formula & symmetry & system & functional & net moment change per monovacancy (ΔM_vac) [Bohr magnetons] \\
\hline
ordered Hg0.2Cd0.8S & I-4, no. 82 & neutral S vacancy & HSE06 & 0.00 \\
Sc3NiPt2 intermetallic & P-3m1, no. 164 & neutral Ni vacancy & r2SCAN & 0.00 \\
La2ZnTiO6 & P21/c & neutral O vacancy & r2SCAN & 0.00 \\
potassium silver telluride KAg3Te2 & C2/m, no. 12 & neutral Ag vacancy & r²SCAN+rVV10 & 0.00 \\